DFT results

- Y3In2Al (Cmmm): r²SCAN volume of the unit cell (12 atoms) 305.8 Å³
- WSeTe (Pmmn): rVV10 cell volume 290.3 Å³, number of atoms in the cell 12
- Cs2Ti6O6N3 (P21/c): r²SCAN unit cell volume (Z = 2) 443.0 Å³
- NiAlSn (F-43m): MACE-MPA-0 (machine-learned potential) unit cell volume (Z = 4) 210.4 Å³
- ScMnPt2 (I4/mmm): r²SCAN cell volume (8 atoms) 129.0 Å³
- PdPt2NiGe2 (P3m1): MACE-MPA-0 (machine-learned potential) conventional cell volume (Z = 1) 91.58 Å³
- Co2(PO4)F (I41/amd): r2SCAN+rVV10 unit cell volume 358.4 Å³, number of atoms in the cell 32
- CoNiSi2 (Pmc21): PBEsol unit cell volume 92.72 Å³, number of formula units Z 2, volume per atom 11.59 Å³
- TiPdAs (P-62m): r²SCAN cell volume (9 atoms) 141.7 Å³
- TiNi3Ge2 (P63/mmc): PET-OMat-S (machine-learned potential) conventional cell volume (Z = 2) 154.6 Å³
- ZnAl (P4/mmm): r²SCAN unit-cell volume (6 atoms) 91.08 Å³
- CaMnFeBi2 (I-4m2): PBEsol cell volume 222.0 Å³, number of formula units Z 2, volume per atom 22.20 Å³